First-principles data

tetragonal ZrRhPt6 (P4/mmm) by DFT (r2SCAN) => real relative permittivity (n² − k²) at 633 nm 2.2, imaginary part of the dielectric constant at a wavelength of 633 nm 36
monoclinic BaAg2In2 (C2/c) by DFT (r2SCAN) => real relative permittivity (n² − k²) at 633 nm -8.5, imaginary part of the dielectric constant at a wavelength of 633 nm 14
rhombohedral Sc3Ir4Ga (R-3m) by DFT (r2SCAN) => real relative permittivity (n² − k²) at 633 nm -2.7, imaginary part of the dielectric constant at a wavelength of 633 nm 18
trigonal SrScAu2Ga2 (P-3m1) by DFT (r2SCAN) => real relative permittivity (n² − k²) at 633 nm 2.5, imaginary part of the dielectric constant at a wavelength of 633 nm 18
cubic Sc2IrPd (Fm-3m) by DFT (r2SCAN) => real relative permittivity (n² − k²) at 633 nm -9.1, imaginary part of the dielectric constant at a wavelength of 633 nm 11
hexagonal MgIrB (P6222) by DFT (r2SCAN) => real relative permittivity (n² − k²) at 633 nm 12, imaginary part of the dielectric constant at a wavelength of 633 nm 17
cubic ThMgIr4 (F-43m) by DFT (r2SCAN) => real relative permittivity (n² − k²) at 633 nm -5.2, imaginary part of the dielectric constant at a wavelength of 633 nm 34
rhombohedral ScMgZn17 (R3m) by DFT (r2SCAN) => real relative permittivity (n² − k²) at 633 nm -4.0, imaginary part of the dielectric constant at a wavelength of 633 nm 37
tetragonal IrPdPt2 (P4/mmm) by DFT (r2SCAN) => real relative permittivity (n² − k²) at 633 nm -26, imaginary part of the dielectric constant at a wavelength of 633 nm 26
tetragonal AgAl4 (I4/mmm) by DFT (r2SCAN) => real relative permittivity (n² − k²) at 633 nm -33, imaginary part of the dielectric constant at a wavelength of 633 nm 34
tetragonal Ba2CaAg3Sn4 (P-4m2) by DFT (r2SCAN) => real relative permittivity (n² − k²) at 633 nm -0.58, imaginary part of the dielectric constant at a wavelength of 633 nm 13
MgPt2Si (Cmcm) by DFT (r2SCAN) => real relative permittivity (n² − k²) at 633 nm -1.9, imaginary part of the dielectric constant at a wavelength of 633 nm 15
tetragonal Pt5GaSi (P4/mmm) by DFT (r2SCAN) => real relative permittivity (n² − k²) at 633 nm -3.0, imaginary part of the dielectric constant at a wavelength of 633 nm 29
CaAg6Sn6 (Immm) by DFT (r2SCAN) => real relative permittivity (n² − k²) at 633 nm -16, imaginary part of the dielectric constant at a wavelength of 633 nm 27
Zr3Cu4Ge4 (Immm) by DFT (r2SCAN) => real relative permittivity (n² − k²) at 633 nm 11, imaginary part of the dielectric constant at a wavelength of 633 nm 20
LaYIr2Ga2 (P-3m1) by DFT (r2SCAN) => real relative permittivity (n² − k²) at 633 nm 2.5, imaginary part of the dielectric constant at a wavelength of 633 nm 20
tetragonal LaZrIn2 (P4/mmm) by DFT (r2SCAN) => real relative permittivity (n² − k²) at 633 nm -0.80, imaginary part of the dielectric constant at a wavelength of 633 nm 22
monoclinic TiTeS (P21/m) by r2SCAN+rVV10 => real relative permittivity (n² − k²) at 633 nm 2.6, imaginary part of the dielectric constant at a wavelength of 633 nm 9.3
orthorhombic TiCoRhIr (Pmmm) by DFT (r2SCAN) => real relative permittivity (n² − k²) at 633 nm 13, imaginary part of the dielectric constant at a wavelength of 633 nm 37
Fe2CoPtN (P4/mmm) by DFT (r2SCAN) => real relative permittivity (n² − k²) at 633 nm 2.1, imaginary part of the dielectric constant at a wavelength of 633 nm 23
orthorhombic MgAg6Zn5 (Cmmm) by DFT (r2SCAN) => real relative permittivity (n² − k²) at 633 nm -12, imaginary part of the dielectric constant at a wavelength of 633 nm 3.8
AuInSn (P42/mmc) by DFT (r2SCAN) => real relative permittivity (n² − k²) at 633 nm -21, imaginary part of the dielectric constant at a wavelength of 633 nm 28
orthorhombic Sr3Ag4Zn4 (Immm) by DFT (r2SCAN) => real relative permittivity (n² − k²) at 633 nm -13, imaginary part of the dielectric constant at a wavelength of 633 nm 9.7
orthorhombic La3HfN4 (Cmmm) by DFT (r2SCAN) => real relative permittivity (n² − k²) at 633 nm 4.7, imaginary part of the dielectric constant at a wavelength of 633 nm 2.8